formula & space group & system & method & remark & median MFP of heat-carrying phonons [nm] & v$_{median}$ of heat-carrying phonons [km/s] & median lifetime of the phonons responsible for heat conduction [ps] \\
\hline
GdP5 & P21/m & at 300 K & DFT (r2SCAN) & - & 77 & 2.8 & 23 \\
La5InS8 & I-4 & at 600 K & DFT (r2SCAN) & - & 9.8 & 2.2 & 4.1 \\
Cs3As2Cl9 & P-3m1 & at 300 K & r2SCAN+rVV10 & - & 7.1 & 1.5 & 4.6 \\
BeAs2 & C2/c & at 600 K & DFT (r2SCAN) & - & 190 & 3.0 & 57 \\
DyLiO$_{12}$P$_{4}$ & C2/c & temperature: 600 K & DFT (r2SCAN) & - & 9.8 & 3.0 & 3.1 \\
Bi$_{3}$LaS$_{6}$ & P2$_{1}$/m & temperature: 300 K & r2SCAN+rVV10 & - & 16 & 1.5 & 11 \\
L12 AlCu$_{3}$ & Pm$\bar{3}$m & temperature: 300 K & DFT (r2SCAN) & - & 17 & 2.9 & 5.7 \\
SrZn2As2 & P-3m1 & at 300 K & DFT (r2SCAN) & - & 47 & 2.3 & 18 \\
Ba2Ag2SbP & P-6m2 & at 300 K & r2SCAN+rVV10 & These force constants put the top of the spectrum at 240 cm⁻¹, where frozen waves give 228, so the fit is doubtful & 19 & 1.8 & 10 \\
Ba$_{2}$Cr$_{7}$Ga$_{2}$O$_{22}$Sn$_{2}$Zn$_{2}$ & P$\bar{3}$m1 & temperature: 600 K & r2SCAN+U & - & 17 & 3.0 & 5.9 \\
chalcopyrite ZnSiP2 & I-42d & at 300 K & DFT (r2SCAN) & - & 520 & 3.6 & 120 \\
BaCl$_{6}$Na$_{4}$ & Cmcm & temperature: 300 K & r2SCAN+rVV10 & - & 4.9 & 1.8 & 3.2 \\